Simulation summary

1. Hf3NbZn12 [P4/mmm]: r²SCAN absorption cross section per unit volume of a small sphere in water from 400 to 700 nm 19 μm²/μm³, absorption cross section per unit volume of a small sphere in water from 700 to 1350 nm 6.6 μm²/μm³
2. YRh2Sn [Fm-3m]: r²SCAN absorption cross section per unit volume of a small sphere in water from 400 to 700 nm 14 μm²/μm³, absorption cross section per unit volume of a small sphere in water from 700 to 1350 nm 5.5 μm²/μm³
3. Ba2CuAu3Al4 [P-4m2]: r²SCAN absorption cross section per unit volume of a small sphere in water from 400 to 700 nm 25 μm²/μm³, absorption cross section per unit volume of a small sphere in water from 700 to 1350 nm 4.8 μm²/μm³
4. HoCuGe [P63/mmc]: r²SCAN absorption cross section per unit volume of a small sphere in water from 400 to 700 nm 21 μm²/μm³, absorption cross section per unit volume of a small sphere in water from 700 to 1350 nm 3.9 μm²/μm³
5. Cu5SnP [P4/mmm]: r²SCAN absorption cross section per unit volume of a small sphere in water from 400 to 700 nm 14 μm²/μm³, absorption cross section per unit volume of a small sphere in water from 700 to 1350 nm 8.5 μm²/μm³
6. Y6P2TeS3 [C2/m]: r²SCAN absorption cross section per unit volume of a small sphere in water from 400 to 700 nm 22 μm²/μm³, absorption cross section per unit volume of a small sphere in water from 700 to 1350 nm 19 μm²/μm³
7. Sr2IrGa [R3m]: r²SCAN+rVV10 absorption cross section per unit volume of a small sphere in water from 400 to 700 nm 25 μm²/μm³, absorption cross section per unit volume of a small sphere in water from 700 to 1350 nm 13 μm²/μm³
8. La2WC2 [P42/mnm]: r²SCAN absorption cross section per unit volume of a small sphere in water from 400 to 700 nm 16 μm²/μm³, absorption cross section per unit volume of a small sphere in water from 700 to 1350 nm 5.4 μm²/μm³